Calculated properties

According to BEEF-vdW, inverse spinel cobalt gallate (Imma) has a cell volume V of 301.0 Å³, a number of formula units Z of 4 and a volume per atom of 10.75 Å³.
At the PBE level, La2MnVO6 (R-3) shows a unit cell volume (hexagonal axes, Z = 3) of 372.5 Å³.
At the LDA level, HfTe2 (Fd-3m) shows a conventional cell volume (Z = 16) of 1375 Å³.
According to PBE, silicon diphosphate (P6₃/m) has a conventional cell volume (20 atoms) of 240.8 Å³.
According to PET-MAD-S 1.6 (machine-learned potential), In₃Al₂P₅ (Cm) has a volume of the conventional unit cell of 469.4 Å³, a number of formula units Z of 2 and a volume per atom of 23.47 Å³.
According to r2SCAN, La₃Au₈Al₃ (C2/m) has a cell volume V (Z = 2) of 593.6 Å³.
According to PBEsol, barium silicide (P6/mmm) has a cell volume V (3 atoms) of 72.52 Å³ and a volume per atom of 24.17 Å³.
At the PET-OMat-S (machine-learned potential) level, Al5NAs3Sb (Cm) shows a conventional cell volume of 448.5 Å³ and a number of atoms in the cell of 20.
According to MACE-MPA-0 (machine-learned potential), InGaN2 (P-6m2) has a volume of the unit cell of 54.25 Å³ and a number of formula units Z of 1.
According to vdW-DF-cx, Ca2Fe2O5 (Pnma) has a unit cell volume of 437.4 Å³ and a number of formula units Z of 4.
At the r2SCAN level, Cs₃Au₃Sb₂ (I4̄3m) shows a unit cell volume of 1172 Å³ and a number of formula units Z of 4.
At the SevenNet-0 (machine-learned potential) level, IrPtNi₃Al₅ (P4mm) shows a unit cell volume of 129.6 Å³ and a number of formula units Z of 1.
According to r2SCAN, Sc₄InN₅ (R3̄m) has a unit cell volume (hexagonal axes) of 348.8 Å³ and a number of atoms in the cell of 30.
According to PBEsol, AgSn3P4 (Pm-3m) has a volume of the unit cell (Z = 1) of 158.6 Å³ and a volume per atom of 19.83 Å³.
At the GFN1-xTB (tight binding) level, InGaAlAs₃ (P3m1) shows a unit cell volume (Z = 1) of 141.9 Å³ and a volume per atom of 23.64 Å³.
At the r²SCAN+D4 level, tungsten(IV) selenide (P6̄m2) shows a cell volume V (3 atoms) of 68.07 Å³.
According to LDA, Na4Be4AsP3 (Imm2) has a volume of the conventional unit cell of 399.0 Å³ and a number of formula units Z of 2.
According to MACE-MPA-0 (machine-learned potential), Ti₃Fe₈Al (P3m1) has a volume of the conventional unit cell (12 atoms) of 151.3 Å³.
At the PET-OMAD-S (machine-learned potential) level, TiNbVN₃ (Cm) shows a conventional cell volume (Z = 2) of 114.2 Å³.
At the PBEsol level, Ba₃SrO₃ (R3m) shows a volume of the unit cell (hexagonal axes, 21 atoms) of 616.3 Å³.
According to r2SCAN, Ac2S3 (R-3c) has a unit cell volume (hexagonal axes) of 986.4 Å³, a number of formula units Z of 6 and a volume per atom of 32.88 Å³.
At the r2SCAN level, AgMgF₃ (R3̄c) shows a unit cell volume (hexagonal axes) of 357.3 Å³ and a number of formula units Z of 6.
At the r2SCAN level, MnNi₆Ga (P4/mmm) shows a volume of the conventional unit cell of 89.13 Å³, a number of atoms in the cell of 8 and a volume per atom of 11.14 Å³.
At the rVV10 level, MnPdO4 (C2/m) (remark: not the ground state) shows a volume of the unit cell of 134.7 Å³ and a number of atoms in the cell of 12.
At the r2SCAN level, Hf₅ZnSb₃ (P6₃/mcm) shows a unit cell volume (Z = 2) of 364.5 Å³ and a volume per atom of 20.25 Å³.
According to r2SCAN, PbLaO₂Cl (C2/m) has a conventional cell volume (Z = 4) of 424.8 Å³ and a volume per atom of 21.24 Å³.
According to PET-OMat-S (machine-learned potential), SrAuZn2Ga (I4mm) has a unit cell volume (Z = 2) of 214.7 Å³ and a volume per atom of 21.47 Å³.
According to r2SCAN, Cu2InSn (Cmmm) has a unit cell volume (8 atoms) of 141.4 Å³ and a volume per atom of 17.67 Å³.
According to HSEsol, AgCu2 (P63/mmc) has a volume of the conventional unit cell (Z = 2) of 81.05 Å³.
According to PBEsol, Cr₄AgZnTe₄Se₄ (Imm2) has a volume of the conventional unit cell (28 atoms) of 638.0 Å³.
According to MS2, infinite-layer CaCuO₂ has a conventional cell volume (4 atoms) of 46.69 Å³.
According to r2SCAN, Y₂CrAlO₆ (P4/mmm) (remark: not the ground state) has a unit-cell volume (Z = 1) of 104.5 Å³ and a volume per atom of 10.45 Å³.